Computed values

We ran r2SCAN+rVV10 on BrK2NaSe2 (space group P63/mmc) and found that its unit cell volume is 380.0 Å³ and its number of atoms in the cell is 12.

We ran r2SCAN meta-GGA on Hg3Se2Sn2Te3 (space group R3m) and found that its cell volume (hexagonal axes, Z = 3) is 834.2 Å³ and its volume per atom is 27.81 Å³.

When Li3NbS4 (space group P-43m) is calculated with MACE-MPA-0 (machine-learned potential), the unit-cell volume (8 atoms) is 232.5 Å³ and the volume per atom is 29.06 Å³.

When KLiRbTe4V (space group I-4) is calculated with r2SCANh, the conventional cell volume is 605.4 Å³, the number of atoms in the cell is 16 and the volume per atom is 37.84 Å³.

We ran r2SCAN meta-GGA on GaHf3Ru2 (space group P4/mmm) (remark: doubtful) and found that its volume of the conventional unit cell is 103.8 Å³ and its number of atoms in the cell is 6.

We ran r2SCAN meta-GGA on Mg2Pb4SSe4Te (space group C2/m) and found that its volume of the unit cell is 647.5 Å³ and its number of formula units Z is 2.

When CoNiPtW (space group P-1) is calculated with r2SCAN meta-GGA, the unit cell volume (4 atoms) is 51.14 Å³.

We ran r2SCAN-L on rocksalt CTa and found that its cell volume V (Z = 4) is 89.58 Å³ and its volume per atom is 11.20 Å³.

When CsF6Pd2Rb (space group P4/mmm) is calculated with r2SCAN+rVV10, the cell volume V is 159.9 Å³ and the number of formula units Z is 1.

We ran PET-OMat-S (machine-learned potential) on AuHfNZr2 (space group P4/mmm) and found that its unit cell volume (Z = 1) is 87.48 Å³.

We ran r2SCAN meta-GGA on O11Sb4Ta2 (space group P-1) and found that its unit cell volume is 502.5 Å³, its number of formula units Z is 2 and its volume per atom is 14.78 Å³.

When PdSe2Tl2 (space group Pbam) is calculated with r2SCAN+rVV10, the volume of the unit cell is 253.6 Å³, the number of formula units Z is 2 and the volume per atom is 25.36 Å³.